DFT results

| Crystal | Symmetry | Method | Remark | Result |
|---|---|---|---|---|
| A15 Nb3Te | - | PBEsol | - | unit cell volume 142.7 Å³; number of formula units Z 2; volume per atom 17.84 Å³ |
| La2Ni | C2/m | r2SCAN | - | unit cell volume 338.8 Å³; number of atoms in the cell 12 |
| MoCrO3S3 | Pm | vdW-DF2 | - | unit cell volume 184.9 Å³; number of formula units Z 1 |
| Zn2SnSiN4 | Pmn2_1 | HSE06 | - | unit cell volume 187.7 Å³; number of formula units Z 2; volume per atom 11.73 Å³ |
| geikielite (MgTiO3) | R-3 | vdW-DF2 | - | unit cell volume (hexagonal axes, 30 atoms) 326.1 Å³ |
| Ga2In2As3Sb | Fmm2 | PBEsol | - | unit cell volume 857.7 Å³; number of formula units Z 4 |
| Na2PbZnO4 | P2/m | r²SCAN+rVV10 | - | unit cell volume (8 atoms) 95.44 Å³ |
| LiSrCrF6 | P-31c | r²SCAN+U | - | unit cell volume 240.3 Å³; number of atoms in the cell 18 |
| Ta2NbWCo2 | Fmm2 | r²SCAN+rVV10 | - | unit cell volume 356.3 Å³; number of formula units Z 4 |
| Zn4S3Te | P3m1 | PET-OMAD-S (machine-learned potential) | - | unit cell volume 170.1 Å³; number of formula units Z 1; volume per atom 21.27 Å³ |
| Na2MnSnTe4 | P-4 | HSE06 | doubtful: it relaxed to a cell whose proportions differ from the given one's by over 8% | unit cell volume (8 atoms) 300.1 Å³; volume per atom 37.51 Å³ |
| N2S3O5 | P2_1/c | r²SCAN+rVV10 | - | unit cell volume 556.4 Å³; number of formula units Z 4 |
| SrS3 | Aea2 | r2SCAN | - | unit cell volume (Z = 4) 403.0 Å³ |
| Au3NbSe4 | P-43m | r²SCAN+rVV10 | - | unit cell volume (8 atoms) 216.1 Å³ |
| Zn3As2S2Cl8 | C2/m | PBEsol | - | unit cell volume 807.9 Å³; number of atoms in the cell 30; volume per atom 26.93 Å³ |
| TiMo2VSi4 | Pmm2 | PET-MAD-S 1.6 (machine-learned potential) | - | unit cell volume (8 atoms) 112.6 Å³ |
| ZrPtS2Se2 | P2/m | LDA+SOC | - | unit cell volume 124.0 Å³; number of atoms in the cell 6 |
| SnZnO2 | P4mm | r²SCAN+rVV10 | - | unit cell volume 66.67 Å³; number of atoms in the cell 4; volume per atom 16.67 Å³ |
| NaCa3Ta2O9 | P-3m1 | PBEsol | - | unit cell volume 195.8 Å³; number of formula units Z 1 |
| Janus SnSSe | P3m1 | SevenNet-l3i5+D3(BJ) (machine-learned potential) | - | unit cell volume (3 atoms) 73.40 Å³; volume per atom 24.47 Å³ |
| PbGe3STe3 | Pm | rev-vdW-DF2 | - | unit cell volume 221.7 Å³; number of formula units Z 1 |
| CoCu2Al3 | P-3m1 | PBEsol | - | unit cell volume 73.73 Å³; number of atoms in the cell 6; volume per atom 12.29 Å³ |
| Sr3Ni2O5 | Immm | rigid-ion Morse (force field) | doubtful: it relaxed to a cell whose proportions differ from the given one's by over 8% | unit cell volume 291.9 Å³; number of formula units Z 2; volume per atom 14.59 Å³ |
| CuPtNi2Al4 | C2/m | PET-OMat-S (machine-learned potential) | - | unit cell volume (Z = 2) 208.4 Å³ |